{"compound": "zircon-type LuVO4", "space_group": "I41/amd", "system": "N on O's site", "method": "r2SCAN with HSE06 band edges", "ZPL for capture of a valence-band hole (initial charge state -1) [eV]": 2.26, "reorganization energy for hole capture by the q = -1 defect [eV]": 0.84, "mean phonon energy Eph for capture of a hole by the -1 charge state [meV]": 71, "Huang–Rhys factor (lower bound) for hole capture in the -1 charge state": 11.9, "classical energy barrier for hole capture by multiphonon emission at charge -1 [eV]": 0.60, "peak emission energy Eem for hole capture at charge -1 (if radiative) [eV]": 1.42}
{"compound": "LiCuCO3", "space_group": "P2_1/c", "system": "vacancy on the copper sublattice (VCu)", "method": "r2SCAN with HSE06 band edges", "remark": "further charges may be stable", "zero-phonon energy for electron capture at a centre of charge 0 [eV]": 2.55, "E_rel (e⁻ capture at q = 0) [eV]": 0.67, "average phonon energy for electron capture in charge state 0 [meV]": 90, "classical barrier for electron capture by multiphonon emission at a center of charge 0 [eV]": 1.32, "photoluminescence peak energy for radiative recombination of a conduction-band electron with the defect in charge state 0 [eV]": 1.88, "emission bandwidth at 300 K for electron capture by a center of charge 0 [eV]": 0.60}
{"compound": "Ag2Ga2Te3Se", "space_group": "C2", "system": "gallium-on-silver antisite defect (GaAg)", "method": "r2SCAN+rVV10 with HSE06 band edges", "remark": "further charges may be stable", "ZPL for capture of a valence-band hole (initial charge state +1) [eV]": 0.70, "reorganization energy for hole capture by the q = +1 defect [eV]": 0.37, "mean phonon energy Eph for capture of a hole by the +1 charge state [meV]": 15, "Huang–Rhys factor (lower bound) for hole capture in the +1 charge state": 24.5, "classical energy barrier for hole capture by multiphonon emission at charge +1 [eV]": 0.08, "peak emission energy Eem for hole capture at charge +1 (if radiative) [eV]": 0.33}
{"compound": "Ca3AsCl3", "space_group": "Pm-3m", "system": "oxygen replacing chlorine (OCl)", "method": "r2SCAN+rVV10 with HSE06 band edges", "remark": "further charges may be stable", "zero-phonon energy for electron capture at a centre of charge 0 [eV]": 2.17, "E_rel (e⁻ capture at q = 0) [eV]": 0.60, "average phonon energy for electron capture in charge state 0 [meV]": 31, "lower bound on the electron–phonon coupling strength (Huang–Rhys S) for electron capture at defect charge 0": 19.4, "classical barrier for electron capture by multiphonon emission at a center of charge 0 [eV]": 1.03, "photoluminescence peak energy for radiative recombination of a conduction-band electron with the defect in charge state 0 [eV]": 1.57}
{"compound": "AgAlO2", "space_group": "P63/mmc", "system": "Al vacancy", "method": "r2SCAN with HSE06 band edges", "remark": "further charges may be stable", "zero-phonon energy for electron capture at a centre of charge -2 [eV]": 1.32, "E_rel (e⁻ capture at q = -2) [eV]": 0.31, "average phonon energy for electron capture in charge state -2 [meV]": 67, "lower bound on the electron–phonon coupling strength (Huang–Rhys S) for electron capture at defect charge -2": 4.7, "classical barrier for electron capture by multiphonon emission at a center of charge -2 [eV]": 0.80, "photoluminescence peak energy for radiative recombination of a conduction-band electron with the defect in charge state -2 [eV]": 1.00}
{"compound": "Ba2Ga6O11", "space_group": "Pnnm", "system": "chlorine replacing oxygen (ClO), Wyckoff position 4g (0.06, 0.3, 0)", "method": "r2SCAN with HSE06 band edges", "remark": "further charges may be stable", "ZPL for capture of a valence-band hole (initial charge state -1) [eV]": 3.96, "reorganization energy for hole capture by the q = -1 defect [eV]": 1.11, "mean phonon energy Eph for capture of a hole by the -1 charge state [meV]": 56, "Huang–Rhys factor (lower bound) for hole capture in the -1 charge state": 19.8, "classical energy barrier for hole capture by multiphonon emission at charge -1 [eV]": 1.83, "peak emission energy Eem for hole capture at charge -1 (if radiative) [eV]": 2.85}
{"compound": "Cd4Te3Se", "space_group": "R3m", "system": "Se on Cd's site, site 3a at 0 0 0.74", "method": "r2SCAN+rVV10 with HSE06 band edges", "remark": "further charges may be stable", "zero-phonon energy for electron capture at a centre of charge +1 [eV]": 1.03, "E_rel (e⁻ capture at q = +1) [eV]": 0.53, "average phonon energy for electron capture in charge state +1 [meV]": 16, "classical barrier for electron capture by multiphonon emission at a center of charge +1 [eV]": 0.12, "photoluminescence peak energy for radiative recombination of a conduction-band electron with the defect in charge state +1 [eV]": 0.50, "emission bandwidth at 300 K for electron capture by a center of charge +1 [eV]": 0.40}
{"compound": "Pb2ZrTiO6", "space_group": "R3m", "system": "Mo on Ti's site", "method": "DD-RSH-CAM", "ZPL for capture of a valence-band hole (initial charge state +1) [eV]": 2.20, "reorganization energy for hole capture by the q = +1 defect [eV]": 1.10, "mean phonon energy Eph for capture of a hole by the +1 charge state [meV]": 81, "classical energy barrier for hole capture by multiphonon emission at charge +1 [eV]": 0.27, "peak emission energy Eem for hole capture at charge +1 (if radiative) [eV]": 1.10, "300 K emission peak width (FWHM) for capture of a VBM hole by the +1 charge state [eV]": 0.73}